We ran the study of a defect (r2SCAN, against HSE06's band edges) on an oxygen vacancy defect (Vac(O)) in Hf3SnO8 (space group #13) and found that its defect's formation energy in mid-gap, under the growth that favours it is 2.26 eV. When a sulfur-on-chlorine substitution (S(Cl)) in RbKPbSnBr2Cl4 (space group #11) is calculated with the study of a defect (r2SCAN+rVV10, against HSE06's band edges, with one trapped carrier's self-interaction removed), the defect's formation energy in mid-gap, under the growth that favours it is 0.41 eV.